First-principles data

1. KAgC2 [P4/mmm]: r2SCAN bulk modulus 32 GPa